tetragonal Cu3InTe4 in No. 115 by r2SCAN+rVV10 → bulk modulus 58 GPa
alpha-CoV2O6 in C2/m by PBEsol+DMFT at 600 K, paramagnetic → largest instantaneous local moment along one axis by DMFT 2.86 μB, paramagnet's largest lasting local moment along one axis by DMFT 2.82 μB, gap of the paramagnet by DMFT 2.16 eV
V3ReFeSb in Amm2 by r2SCAN meta-GGA → formation energy -0.19 eV/atom
Pm-3m RbGeI3(100) on Fd-3m Ge(110), fit 3 by r2SCAN+rVV10 → work of separation 0.728 J/m², shortest distance across 2.67 Å, interface dipole 0.876 eV
tetragonal CeW2Si2C in No. 123 by r2SCAN meta-GGA → sizes of spin moments (with spin-orbit coupling, Ce) 0.70 μB
K3Na3CoF8 in R-3m by r2SCAN+U → calculated least direct gap 4.04 eV
tetragonal Ba2Pb2SbSe2Br in No. 139 by HSE06 hybrid DFT → volume 36.0 Å³/atom
HfC on AlSb(001) by r2SCAN with HSE06 band edges (remark: this method failed a lab check: a barrier's change between two contacts on one III–V crystal; this method failed a lab check: a barrier's change between two nitrides or other such compounds on Si or Ge) → electron barrier 0.87 eV, hole barrier 0.70 eV
tetragonal La2Ag4ZnAl3 in No. 115 by r2SCAN meta-GGA → unscreened plasma energy of free electrons 4.17 eV, least unscreened plasma energy over polarisations 3.55 eV, lowest plasmon 11.55 eV, plasmonic quality −ε1/ε2 at 633 nm 0.33, sunlight absorbed by an opaque piece 35 %, daylight through a 10 nm film 33 %
Ba6As2N in P21/c by r2SCAN+rVV10 → electrons outside the atoms per formula unit 0.10
MoMnCo6 in P-6m2 by DFT (PBEsol) (remark: doubtful) → formation energy -0.02 eV/atom
tetragonal CrAu2 in No. 139, uniaxial [001] strain of +1.2% by PBEsol+DMFT → largest lasting moment of a d shell in the paramagnet 4.264 μB, largest instantaneous moment of a d shell 4.360 μB
tetragonal NiAuTe in No. 129 by r2SCAN+rVV10 → density 10.26 g/cm³, energy above competing phases 218 meV/atom, cohesive energy 3.66 eV/atom, states at Fermi level 0.51 per eV per atom
rhombohedral Li7TaO6 in No. 146, shear strain of +4.5% between the [11-20] and [1-100] directions by HSE06 hybrid DFT → calculated band gap 6.12 eV
monoclinic TiGe2O6 in No. 15 by r2SCAN meta-GGA → mean on site force constant (Ti) 393 N/m, mean on site force constant (Ge) 585 N/m, mean on site force constant (O) 288 N/m
monoclinic Ra2AmF8 in No. 12 by r2SCAN meta-GGA → other spins edge below the valence band top 0.78 eV, other spins edge above the conduction band bottom 1.91 eV
monoclinic La2CuP2O in No. 12 by r2SCAN meta-GGA → lattice constant a 15.11 Å, lattice constant b 4.152 Å, lattice constant c 10.03 Å, density 5.769 g/cm³, mean distance to the nearest neighbour 2.335 Å, β of the conventional cell 129.9 °
tetragonal Ni9GaSi2 in No. 123 by r2SCAN meta-GGA → states at the Fermi level 0.61 per eV per atom
monoclinic Na2Ga2OSe3 in No. 5, uniaxial [010] strain of -0.5% by DFT (PBEsol) → lowest optical phonon at the zone centre (negative if imaginary) 60.10 cm⁻¹, mean electronic relative permittivity 5.326, long-wavelength refractive index (mean over directions) 2.308
rhombohedral CdSn2As2 in No. 166 by r2SCAN+rVV10 → shear modulus 27 GPa, Young's modulus 70 GPa
α-quartz silicon dioxide, carbon–magnesium complex (C(O)–Mg(Si)) by PBE0 → binding energy (positive if they attract) (C_O(0) + Mg_Si(-1) → C_O–Mg_Si(-1)) 1.99 eV, binding energy (positive if they attract) (C_O(0) + Mg_Si(-2) → C_O–Mg_Si(-2)) -0.59 eV
triclinic ZnInGaTe2Se2 in No. 1 by r2SCAN meta-GGA → powder d 52.3 pm/V, largest d with pump and harmonic polarised alike 80.2 pm/V, Miller ratio 0.166 pm/V
Pb–O–Bi–Al–Si glass (6.8 at.% Pb, 63.3 at.% O, 3.5 at.% Bi, 3.3 at.% Al and 23.2 at.% Si) by r2SCAN+rVV10 (remark: a learned potential made the glass) → electronic dielectric constant 2.86, static dielectric constant 8.30
Zn3Al2SeS5 in R3 by r2SCAN meta-GGA → largest Pockels coefficient 1.33 pm/V, largest n3r 15.2 pm/V, largest n3r over the permittivity along the field 1.88 pm/V
V2NiGa in Immm by r2SCAN meta-GGA → states at the Fermi level per eV per atom of its element (V 3d) 0.83, states at the Fermi level per eV per atom of its element (Ni 3d) 0.54, states at the Fermi level per eV per atom of its element (Ga 4s) 0.036, states at the Fermi level per eV per atom of its element (Ga 4p) 0.25
cubic plutonium(VI) oxide in No. 221 by r2SCAN+U → energy above hull 343 meV/atom, density 7.08 g/cm³
orthorhombic TlBa3Br7 in No. 63 by r2SCAN+rVV10 → band centre from the valence band top (filled shells, Br 4p) -1.53 eV
orthorhombic Ru5AuGa6 in No. 71 by r2SCAN meta-GGA → calculated band gap 0.00 eV
SrCuO6I in P312, (11-20) surface, 5.1 Å film by DFT (PBEsol) → surface energy 0.93 J/m2
α-FeSi2 on Ge(001) by r2SCAN meta-GGA → interface energy 1.67 J/m²
ZrNiAuAl in P63mc by r2SCAN meta-GGA → field gradient Vzz (Zr) -6.85 ×10²¹ V/m², field gradient's asymmetry (Zr) 0.00, quadrupole coupling size (Zr) 29.1 MHz, highest NQR line (Zr) 8.74 MHz, field gradient Vzz (Ni) 0.86 ×10²¹ V/m², field gradient's asymmetry (Ni) 0.00
MgIn in C2/m by r2SCAN meta-GGA → width of hyperbolic range 0.00 eV, mean interband ε2 from 800 to 2500 nm 42